Computed values

* B1 Fe1 V1 [Pmma]: r²SCAN volume of the conventional unit cell 170.6 Å³, number of formula units Z 6
* B2 Co1 Ru5 Zr2 [P4/mbm]: r²SCAN volume of the conventional unit cell 263.6 Å³, number of atoms in the cell 20
* Ag5Au5Zn2 [C2/m]: r²SCAN volume of the conventional unit cell (Z = 2) 404.4 Å³
* Cr2 Mo1 Pt3 Rh6 [C2/m]: GGA-PBEsol volume of the conventional unit cell (Z = 2) 330.6 Å³, volume per atom 13.77 Å³
* Pd1 Sc1 Zn1 [Cmcm]: GGA-PBEsol volume of the conventional unit cell (Z = 4) 200.1 Å³
* Ag1 Al7 [R-3m]: MACE-MPA-0 (machine-learned potential) volume of the conventional unit cell (hexagonal axes) 398.4 Å³, number of atoms in the cell 24, volume per atom 16.60 Å³
* Bi2 Li3 Pr1 [P-3m1]: r²SCAN volume of the conventional unit cell 144.1 Å³, number of formula units Z 1
* F1 Sb1 Sr2 [R-3m]: r²SCAN volume of the conventional unit cell (hexagonal axes) 345.7 Å³, number of atoms in the cell 12
* Ge2 Mg4 N8 Si1 Sn1 [P1]: PET-OMAD-S (machine-learned potential) volume of the conventional unit cell 192.1 Å³, number of formula units Z 1, volume per atom 12.01 Å³
* alpha-GeSe [Pnma]: LDA volume of the conventional unit cell (Z = 4) 173.2 Å³, volume per atom 21.65 Å³
* Rh1 Zr1 [Cmcm]: GGA-PBEsol volume of the conventional unit cell 282.3 Å³, number of atoms in the cell 16
* C2 N2 Zn1 [P-43m]: r2SCANh volume of the conventional unit cell (10 atoms) 204.2 Å³